crystal & symmetry & functional & remark & net magnetic moment μ [μ_B/atom] \\
\hline
LiTb$_3$SnTe$_3$ & Pm$\bar{3}$m, #221 & r2SCAN & 4f moments left out & 0.00 \\
K$_2$CuO$_3$ & Cmcm, #63 & r2SCAN & - & 0.00 \\
NbO$_2$(ClO$_2$) & P2$_1$, #4 & PBEsol & - & 0.00 \\
NaBCl$_4$ & I4$_1$/a, #88 & r2SCAN & - & 0.00 \\